Task: estimate the r2SCAN with HSE06 band edges result for the point defect Li<sub>Ca</sub> in CaSi<sub>2</sub>O<sub>5</sub> [P-1] (2i site, fractional coordinates 0.11, 0.53, 0.21, growth regime where this defect forms most readily) (remark: further charges may be stable).
Answer: formation energy with Fermi level at valence band top (charge +1) 2.46 eV, formation energy with Fermi level at valence band top (charge 0) 1.64 eV and formation energy with Fermi level at valence band top (charge -1) 3.23 eV

Task: estimate the r2SCAN+rVV10 with HSE06 band edges result for Mg on Cd's site in MgCdGe2As4 [I-4] (in the growth that favours it most).
Answer: formation energy with Fermi level at valence band top (charge 0) 0.03 eV and formation energy with Fermi level at valence band top (charge -1) 2.05 eV

Q: What does r2SCAN with HSE06 band edges give for the point defect F<sub>O</sub> in AlVO<sub>4</sub> [C2/m] (4i site, fractional coordinates 0.14, 0, 0.01, growth regime where this defect forms most readily) (remark: further charges may be stable)?
A: The formation energy with Fermi level at valence band top (charge +1) is -2.23 eV, the formation energy with Fermi level at valence band top (charge 0) is 0.24 eV and the formation energy with Fermi level at valence band top (charge -1) is 4.80 eV.

Q: What does r2SCAN with HSE06 band edges give for the point defect O<sub>P</sub> in Sr<sub>3</sub>Al<sub>2</sub>P<sub>4</sub> [C2/c] (Wyckoff site 8f, x = 0.16, y = 0.08, z = 0.58, optimal growth conditions for forming this defect)?
A: The formation energy with Fermi level at valence band top (charge +1) is 0.07 eV, the formation energy with Fermi level at valence band top (charge 0) is 1.82 eV and the formation energy with Fermi level at valence band top (charge -1) is 3.56 eV.

Q: What does r2SCAN with HSE06 band edges give for the point defect Y<sub>Tb</sub> in xenotime TbPO<sub>4</sub> (Δμ at the growth limit of lowest defect ΔH<sub>f</sub>) (remark: further charges may be stable)?
A: The formation energy with Fermi level at valence band top (charge 0) is -0.05 eV.

Task: estimate the r2SCAN with HSE06 band edges result for Al on Zn's site in ZnAlON [Pmc21] (in equilibrium with the phases into which the crystal would decompose).
Answer: formation energy with Fermi level at valence band top (charge +1) -1.58 eV and formation energy with Fermi level at valence band top (charge 0) 1.82 eV

Task: estimate the r2SCAN+rVV10 with HSE06 band edges result for the point defect As<sub>i</sub> in Ga<sub>4</sub>Sb<sub>3</sub>As [P-43m] (Δμ at the growth limit of lowest defect ΔH<sub>f</sub>).
Answer: formation energy with Fermi level at valence band top (charge +3) 3.34 eV, formation energy with Fermi level at valence band top (charge +2) 3.14 eV, formation energy with Fermi level at valence band top (charge +1) 2.75 eV, formation energy with Fermi level at valence band top (charge 0) 2.95 eV and formation energy with Fermi level at valence band top (charge -1) 3.16 eV

Task: estimate the r2SCAN with HSE06 band edges result for the point defect Si<sub>N</sub> in Li<sub>3</sub>BN<sub>2</sub> [P2<sub>1</sub>/c] (4e site, x = 0.49, y = 0.2, z = 0.13, in the growth limit that most favours the defect) (remark: further charges may be stable).
Answer: formation energy with Fermi level at valence band top (charge +3) -1.27 eV, formation energy with Fermi level at valence band top (charge +1) 1.46 eV, formation energy with Fermi level at valence band top (charge 0) 3.42 eV and formation energy with Fermi level at valence band top (charge -1) 6.09 eV

Task: estimate the r2SCAN+rVV10 with HSE06 band edges result for the point defect K<sub>i</sub> in KCuS [Pnma] (Δμ at the growth limit of lowest defect ΔH<sub>f</sub>).
Answer: formation energy with Fermi level at valence band top (charge +1) -0.53 eV and formation energy with Fermi level at valence band top (charge 0) 2.21 eV

Q: What does r2SCAN with HSE06 band edges give for the point defect S<sub>i</sub> in NaCuTiS<sub>3</sub> [Pnma] (Δμ at the growth limit of lowest defect ΔH<sub>f</sub>) (remark: further charges may be stable)?
A: The formation energy with Fermi level at valence band top (charge 0) is 1.44 eV.

Task: estimate the r2SCAN+rVV10 with HSE06 band edges result for the point defect F<sub>Te</sub> in Nb<sub>2</sub>SiTe<sub>4</sub> [P2<sub>1</sub>/c] (4e site, x = 0.38, y = 0.52, z = 0.62, in the growth limit that most favours the defect).
Answer: formation energy with Fermi level at valence band top (charge +1) 2.43 eV, formation energy with Fermi level at valence band top (charge 0) 2.40 eV and formation energy with Fermi level at valence band top (charge -1) 2.67 eV

Q: What does r2SCAN+rVV10 with HSE06 band edges give for the point defect F<sub>Se</sub> in Ba<sub>2</sub>BiInSe<sub>5</sub> [Cmc2<sub>1</sub>] (4a site (0, 0.5, 0.91), most favorable growth conditions for the defect)?
A: The formation energy with Fermi level at valence band top (charge +1) is 0.04 eV and the formation energy with Fermi level at valence band top (charge -1) is 3.01 eV.

Task: estimate the r2SCAN with HSE06 band edges result for the point defect W<sub>i</sub> in AlN (Δμ at the growth limit of lowest defect ΔH<sub>f</sub>) (remark: further charges may be stable).
Answer: formation energy with Fermi level at valence band top (charge +3) 2.74 eV, formation energy with Fermi level at valence band top (charge +2) 4.95 eV, formation energy with Fermi level at valence band top (charge +1) 7.96 eV and formation energy with Fermi level at valence band top (charge 0) 11.89 eV

Q: What does r2SCAN with HSE06 band edges give for O on P's site in SrAgP [P63/mmc] (in the growth that favours it most)?
A: The formation energy with Fermi level at valence band top (charge +1) is 2.97 eV, the formation energy with Fermi level at valence band top (charge 0) is 3.23 eV, the formation energy with Fermi level at valence band top (charge -1) is 3.67 eV, the formation energy with Fermi level at valence band top (charge -2) is 4.63 eV and the formation energy with Fermi level at valence band top (charge -3) is 5.86 eV.

Q: What does r2SCAN with HSE06 band edges give for the point defect V<sub>Sb</sub> in Al<sub>8</sub>SbAs<sub>7</sub> [F-43m] (Δμ at the growth limit of lowest defect ΔH<sub>f</sub>) (remark: further charges may be stable)?
A: The formation energy with Fermi level at valence band top (charge +3) is 1.64 eV, the formation energy with Fermi level at valence band top (charge +2) is 1.69 eV, the formation energy with Fermi level at valence band top (charge +1) is 1.65 eV, the formation energy with Fermi level at valence band top (charge 0) is 2.78 eV, the formation energy with Fermi level at valence band top (charge -1) is 3.94 eV and the formation energy with Fermi level at valence band top (charge -2) is 6.09 eV.

Task: estimate the r2SCAN with HSE06 band edges result for the point defect Si<sub>i</sub> in chalcopyrite BeSiP<sub>2</sub> (Δμ at the growth limit of lowest defect ΔH<sub>f</sub>) (remark: further charges may be stable).
Answer: formation energy with Fermi level at valence band top (charge +2) 2.45 eV, formation energy with Fermi level at valence band top (charge +1) 3.95 eV, formation energy with Fermi level at valence band top (charge 0) 4.98 eV, formation energy with Fermi level at valence band top (charge -1) 6.82 eV and formation energy with Fermi level at valence band top (charge -2) 8.49 eV